[PET-MAD-S 1.6 (machine-learned potential)] WNbCN (P3m1, no. 156): unit cell volume = 43.10 Å³, number of formula units Z = 1
[PET-OMAD-S (machine-learned potential)] InAlN2 (P4/mmm, no. 123): unit cell volume = 42.79 Å³, number of formula units Z = 1
[r2SCAN meta-GGA] Ni3MgLi4O8 (R-3m, no. 166): unit cell volume (hexagonal axes) = 398.9 Å³, number of atoms in the cell = 48
[r2SCAN meta-GGA] baddeleyite-type TaNO: unit cell volume (Z = 4) = 128.6 Å³, volume per atom = 10.72 Å³
[DFT (PBE)] Y3Cu5Be2Si5 (Imm2): unit cell volume = 459.9 Å³, number of atoms in the cell = 30
[HSE06 hybrid DFT] GaMn2AgSe4 (I-42m, no. 121) (remark: not the ground state): unit cell volume (16 atoms) = 410.4 Å³
[HSE06 hybrid DFT] KAcCl4 (Imma): unit cell volume (Z = 8) = 1511 Å³
[r2SCAN meta-GGA] Ru3Nb2Y (P4/mmm, no. 123): unit cell volume (Z = 1) = 103.6 Å³, volume per atom = 17.27 Å³